Simulation summary

- trigonal InSiO3 (10-11) surface in P-31m, trigonal, O termination above O and In: DFT-r2SCAN surface energy σ 1.1 J m⁻²
- orthorhombic RbPtSn2 (010) surface in Cmcm, orthorhombic: r2SCAN+rVV10 surface energy σ 0.4 J m⁻²
- chalcopyrite AgAlS2 in I-42d, (110) surface: r2SCAN+rVV10 surface energy σ 0.7 J m⁻²
- cubic OsIr3 (111) surface in Pm-3m, cubic: DFT-r2SCAN surface energy σ 2.6 J m⁻²
- tetragonal TlAg2AlS4 (112) surface in I-4, tetragonal: r2SCAN+rVV10 surface energy σ 0.6 J m⁻²
- triclinic Cs10CrAs14O4I2 (102) surface in P1, triclinic, spin-unpolarized: r2SCAN+rVV10 surface energy σ 0.2 J m⁻²
- monoclinic Ta2PtPd4 (100) surface in C2/m, monoclinic, 8.9-Å-thick slab: DFT-r2SCAN surface energy σ 2.2 J m⁻²
- hexagonal LaNiGe (11-20) surface in P6_3/mmc, hexagonal, 4.1-Å-thick slab: DFT-HSE06 (remark: doubtful: it includes the strain energy of another functional's geometry) surface energy σ 1.3 J m⁻²